{"compound": "TaAsCl", "space_group": "R3m", "system": "nanosheet, 2 ML", "method": "rev-vdW-DF2", "energy of cleavage [J/m2]": 0.46}
{"compound": "FeO (iron(II) oxide)", "space_group": "P-1", "method": "r2SCAN+U", "net magnetization [μB/atom]": 0.05}